Simulation summary

Q: What does r2SCAN give for Cu4Si2Sr [Cmmm]?
A: The intrinsic (phonon-limited) resistivity along the easy transport direction at 300 K is 11.88 micro-ohm cm.

Q: What does r2SCAN give for MoOsV2 [Fm-3m]?
A: The mean atomic volume is 13.8 Å3/atom.

Q: What does r2SCAN+rVV10 give for Cs3InO3 [P21/c]?
A: The 1D u_rms(Cs) at 0 K is 0.047 Å, the 1D u_rms(In) at 0 K is 0.039 Å and the 1D u_rms(O) at 0 K is 0.073 Å.

Q: What does r2SCAN give for F3O2Pd2 [C2/c]?
A: The C44 is 85.3 GPa, the C55 is 31.1 GPa, the C66 is 44.6 GPa, the C15 is 10.8 GPa, the C25 is -1.8 GPa and the C35 is -9.7 GPa.

Task: estimate the r2SCAN result for an InPSi8(10-14) slab [R3m] (remark: may be polar).
Answer: specific surface energy 1.30 J/m2

Task: estimate the r2SCAN+rVV10 result for bcc W(100) grown on Ta2O5(111) (remark: this method failed a lab check: work of separation).
Answer: interface separation energy 3.02 J/m2

Q: What does r2SCAN+rVV10 give for Au3Ba2Sb4Sn [P-4m2]?
A: The Fermi-level density of states is 0.26 per eV per atom.

Q: What does r2SCAN give for FeNiTiZn [F-43m]?
A: The ΔHf is -0.19 eV atom⁻¹.

Task: estimate the PBEsol result for BiInO3 [R-3] (at 2 GPa).
Answer: frequency of the lowest Γ-point optical mode (negative values denote imaginary frequencies) 99.92 cm-1, mean high-frequency relative permittivity 6.387, polarization-averaged long-wavelength refractive index 2.527 and birefringence (ne − no) -0.062

Q: What does r2SCAN give for Mn2Ni15Sr2 [R-3m]?
A: The total magnetic moment per atom is 0.85 μ_B/atom.

Task: estimate the PBEsol result for LuNaO6P2 [R3].
Answer: C13 16.84 GPa, C33 26.01 GPa, C44 11.56 GPa, νH 0.280, polycrystalline longitudinal sound velocity 3.392 km s⁻¹ and vt (polycrystal) 1.876 km s⁻¹

Q: What does r2SCAN give for Au4InMgSc2 [R-3m]?
A: The calculated band gap including spin-orbit coupling is 0.00 eV.

Task: estimate the PBEsol result for BaNiO3 [P63mc] (+3% strain applied along the [11-20] axis) (remark: without LO-TO splitting).
Answer: maximum zone-center phonon frequency (no LO-TO splitting) 638 cm-1

Q: What does r2SCAN give for TiW [Cmmm]?
A: The W–W nearest-neighbor distance is 2.70 Å and the Ti–W nearest-neighbor distance is 2.71 Å.

Task: estimate the r2SCAN result for CuF6Sb [Fm-3m] (remark: has imaginary modes; without LO-TO splitting).
Answer: maximum zone-center phonon frequency (no LO-TO splitting) 531 cm-1

Task: estimate the r2SCAN+rVV10 with HSE06 band edges result for P4mm PbTiO3(100) on Fd-3m ZnAl2O4(100).
Answer: valence band step from ZnAl2O4 to PbTiO3 1.55 eV and conduction band step from ZnAl2O4 to PbTiO3 -1.63 eV

Q: What does r2SCAN give for BeSnAsP [Cc]?
A: The electric field gradient Vzz at Be is -0.131 ×10²¹ V/m², the EFG asymmetry (Be) is 0.49, the Be quadrupolar coupling constant CQ (absolute value) is 0.167 MHz, the Be NQR frequency ν_NQR (highest line) is 0.087 MHz, the electric field gradient Vzz at Sn is 1.44 ×10²¹ V/m² and the EFG asymmetry (Sn) is 0.16.

Task: estimate the HSE06 result for Bi2Rb3ScSe6 [C2/m].
Answer: calculated band gap Eg 2.24 eV

Task: estimate the PET-OMat-S (machine-learned potential) result for AgCuRhTa [F-43m].
Answer: mean atomic volume 15.4 Å3/atom

Q: What does PBEsol give for Br3CsCuFr3 [Amm2]?
A: The mean high-frequency relative permittivity is 3.206 and the polarization-averaged long-wavelength refractive index is 1.791.

Q: What does r2SCAN+rVV10 give for AlCuP2Se6 [P312]?
A: The interlayer slip barrier per unit area is 1.36 meV Å⁻².

Q: What does r2SCAN+rVV10 give for HfSnO3 [R3m]?
A: The mean atomic volume is 14.2 Å3/atom.

Task: estimate the PET-OMAD-S (machine-learned potential) result for Cu2HgBr2ClI [P1].
Answer: vt (polycrystal) 1.181 km s⁻¹ and Debye temperature (elastic) 130.7 K

Task: estimate the r2SCAN result for Pt12ScY3 [P4/mmm].
Answer: 4d-projected local density of states at the Fermi level per eV per yttrium atom 0.26, 3d-projected local density of states at the Fermi level per eV per scandium atom 0.25 and 5d-projected local density of states at the Fermi level per eV per platinum atom 0.75

Task: estimate the a learned potential, on a structure that the potential relaxed and DFT didn't result for AgAsCd [Pnma].
Answer: volume of the MLFF-optimized structure without DFT optimization 20.08 Å3/atom, formation energy from a machine-learning potential on its own relaxed structure without DFT relaxation 0.005 eV atom⁻¹ and ΔE_MLIP vs. competing phases (MLIP-relaxed, not DFT-relaxed) 98 meV per atom

Q: What does rev-vdW-DF2 give for MoS8Sn2W [P3m1] (-1% strain applied along the [1-100] axis) (remark: doubtful: the cells may differ in a second way, such as a distortion that only some of them made, so their differences needn't come from the stated change)?
A: The strain energy Es is 0.676 meV per atom.

Q: What does r2SCAN with HSE06 band edges give for the Ce_Zn defect in N4WZn3 [Pmn21] (on the 2a site, fractional coordinates 0, 0.17, 0)?
A: The ZPL (e⁻ capture at q = +2) is 2.32 eV, the lattice relaxation energy for electron capture by the +2 charge state is 0.33 eV, the mean phonon energy ħω for electron capture at q = +2 is 74 meV, the lower bound on the electron–phonon coupling strength (Huang–Rhys S) for electron capture at defect charge +2 is 4.4, the classical activation energy for non-radiative electron capture by a centre of charge +2 is 3.03 eV and the PL band maximum ħω_max for radiative capture of a CBM electron in charge state +2 is 1.99 eV.

Task: estimate the r2SCAN result for H2RbS2Tl [I4/m].
Answer: average electron effective mass 0.33 m_0

Task: estimate the r2SCAN result for AgPdTe2 [Pmma].
Answer: C44 19.0 GPa, C55 9.8 GPa and C66 15.5 GPa

Q: What does r2SCAN give for Ge3OZr5 [P63/mcm]?
A: The shear modulus is 93.2 GPa, the modulus of elasticity is 232 GPa, the lateral contraction ratio ν is 0.24, the crystal density is 7.35 g/cm3, the bulk modulus under hydrostatic loading is 151 GPa and the universal anisotropy index (5G_V/GR + KV/KR − 6) is 0.04.

Task: estimate the r2SCAN+rVV10 result for a-(ZrO2)0.85(HfO2)0.15 (remark: a learned potential made the glass).
Answer: Cahill–Pohl κ_min at 300 K 1.1 W/(m·K), high-temperature limit of the Cahill-Pohl minimum thermal conductivity 1.2 W/(m·K), longitudinal speed of sound 5.85 km s⁻¹ and shear-wave velocity VS 3.05 km s⁻¹

Task: estimate the HSE06 result for Cd3Hg2MgTe6 [P3m1].
Answer: ΔHf -0.56 eV atom⁻¹